HSE06 gives Sr<sub>8</sub>Cu<sub>15</sub>InO<sub>16</sub> (#12) a unit cell volume of 1252 Å³ and a number of formula units Z of 2.
r²SCAN+U gives BeNiAs<sub>2</sub>O<sub>7</sub> (#1) a unit cell volume (11 atoms) of 105.1 Å³.